Calculated properties

* Tl2Au2P2Se6 in C2/m: r2SCAN+rVV10 hole mass along the b-axis 0.53 m_e, effective hole mass 11° away from the [101] direction 0.70 m_e, effective hole mass 14° away from the [10−1] direction 3.1 m_e
* AgCrF<sub>7</sub> in Pnma: r²SCAN hole mass along the b-axis 5.2 m_e, effective hole mass along the crystallographic c axis 8.8 m_e
* Rb<sub>2</sub>VS<sub>3</sub> in Cmcm: r2SCAN+rVV10 effective hole mass along the crystallographic c axis 9.4 m_e
* Na3Pm2TmSe6 in C2/m: r2SCAN+rVV10 hole mass along the b-axis 0.74 m_e, hole mass along the a-axis 0.75 m_e, hole effective mass m<sub>h</sub>* normal to the (001) plane 1.6 m_e
* KAgHfSeS<sub>2</sub> in P2<sub>1</sub>/m: r²SCAN hole mass along the b-axis 0.32 m_e, effective hole mass 2° away from the [101] direction 1.2 m_e, effective hole mass 7° away from the [10−1] direction 12 m_e
* cotunnite-type magnesium hydride: r²SCAN hole mass along the a-axis 0.33 m_e, hole mass along the b-axis 0.72 m_e, effective hole mass along the crystallographic c axis 1.5 m_e
* Cu<sub>2</sub>MnBr<sub>4</sub> in I-42m: r2SCAN+U+rVV10 ab-plane hole mass 1.7 m_e, effective hole mass along the crystallographic c axis 2.8 m_e
* Mg2AuGaSe4 in I-42m: r2SCAN+rVV10 ab-plane hole mass 1.9 m_e, effective hole mass along the crystallographic c axis 3.5 m_e